* NaMn3O6 (C2/m): PBE unit-cell volume (Z = 2) 243.4 Å³
* ZnMn4O8 (R-3m): PBEsol unit cell volume (hexagonal axes) 408.0 Å³, number of atoms in the cell 39, volume per atom 10.46 Å³
* Mn4GaAl5 (C2/m): r²SCAN unit cell volume 302.4 Å³, number of atoms in the cell 20, volume per atom 15.12 Å³
* Ru3Ge (Pm-3m, cubic): MS2 (remark: doubtful) cell volume V (4 atoms) 55.00 Å³, volume per atom 13.75 Å³
* Ta2TiN3 (P-6, hexagonal): PBEsol conventional cell volume 65.21 Å³, number of formula units Z 1
* LiBeBN2 (Cm, monoclinic): r²SCAN unit-cell volume (Z = 2) 88.60 Å³
* RhNiAl2 (P4/mmm, tetragonal): PBE cell volume V (Z = 1) 51.81 Å³, volume per atom 12.95 Å³
* wolfram (I4/mmm, tetragonal): HSEsol cell volume V (2 atoms) 31.82 Å³